Calculated properties

When In₂Ga₃P₃S₃ (Pmm2) is calculated with PET-MAD-S 1.6 (machine-learned potential), the unit cell volume (Z = 1) is 254.2 Å³.

We ran vdW-DF-cx on Hf₅Co₃ (P4/mmm) and found that its unit cell volume is 132.5 Å³, its number of atoms in the cell is 8 and its volume per atom is 16.56 Å³.

When CaMgYZn (P4mm) is calculated with DFT-r2SCAN, the unit cell volume (Z = 1) is 105.6 Å³.

When MgHg₂Se₂Te (Imm2) is calculated with DFT-PBEsol, the unit cell volume is 359.2 Å³ and the number of formula units Z is 2.

When NaCuSnTe₂ (P4/nmm) is calculated with r2SCAN+rVV10, the unit cell volume is 263.1 Å³ and the number of formula units Z is 2.

We ran AM05 on Ba₂SrCaP₂O (Cmcm) and found that its unit cell volume is 744.5 Å³ and its number of formula units Z is 4.

When Co₂GaAl (P4/mmm) is calculated with PET-OMAD-S (machine-learned potential), the unit cell volume is 45.37 Å³, the number of formula units Z is 1 and the volume per atom is 11.34 Å³.

When SrRh₂Se₄ (P2/c) is calculated with DFT-r2SCAN, the unit cell volume (Z = 10) is 1551 Å³ and the volume per atom is 22.16 Å³.

We ran r2SCAN+D3(BJ) on mercurous bromide (HgBr) (Fm3̄m) (remark: doubtful) and found that its unit cell volume is 229.4 Å³ and its number of atoms in the cell is 8.

We ran PET-OMAD-S (machine-learned potential) on Hg₄SSe₃ (P4̄3m) and found that its unit cell volume is 223.4 Å³ and its number of formula units Z is 1.

We ran DFT-PBEsol on Sc₂Ni₃ (Cmce) and found that its unit cell volume (20 atoms) is 293.1 Å³.

When antimony triiodide (SbI₃) (P6₃) is calculated with PET-OMat-S+D3(BJ) (machine-learned potential), the unit cell volume is 323.9 Å³, the number of formula units Z is 2 and the volume per atom is 40.48 Å³.